Computed values

## Al₄As₃Ga₂P₃ (Cm, monoclinic), substitutional N impurity at the P site (N(P)) (site 3 of 3), 1-in-6 replacement
r²SCAN results
lattice parameter along the a axis: 20.09 angstrom
b: 3.876 angstrom
c lattice constant: 6.706 angstrom
mean dopant-site bond length (CN = 4): 2.040 angstrom
change in average atomic volume: -5.140 %